DFT results

* ZrSi7C3Ge5 in R3m, No. 160: r²SCAN cell volume V (hexagonal axes) 852.6 Å³, number of formula units Z 3
* Zn2HgCdS4 in Pm, No. 6: MACE-MPA-0+D3(BJ) (machine-learned potential) unit cell volume 179.4 Å³, number of formula units Z 1
* GaCoIrSc in F-43m, No. 216: MACE-MPA-0 (machine-learned potential) unit cell volume (Z = 4) 232.3 Å³, volume per atom 14.52 Å³
* SnTaSr2O6 in P4/mmm, No. 123: PBEsol conventional cell volume 141.0 Å³, number of atoms in the cell 10
* ThCu4Cd in F-43m: r²SCAN cell volume 388.3 Å³, number of formula units Z 4, volume per atom 16.18 Å³
* PbHgTe2 in P4/mmm, No. 123: vdW-DF2 volume of the unit cell (Z = 1) 148.1 Å³, volume per atom 37.01 Å³
* Ga2Tl2SeTeS2 in Pma2, No. 28: PET-OMAD-S (machine-learned potential) unit-cell volume 407.4 Å³, number of formula units Z 2, volume per atom 25.46 Å³
* AlBP2 in P-4m2: PBEsol volume of the unit cell (4 atoms) 63.02 Å³, volume per atom 15.76 Å³
* ZrKCs2OCl5 in I4mm, No. 107: PBEsol conventional cell volume 601.4 Å³, number of formula units Z 2
* Na4CrO2F3 in P21/m: r2SCAN+rVV10 unit cell volume 220.8 Å³, number of atoms in the cell 20
* Sn2GeSiO8 in I-4, No. 82: PBEsol unit cell volume 242.1 Å³, number of formula units Z 2
* B2 RhY: optB86b-vdW unit cell volume (Z = 1) 39.44 Å³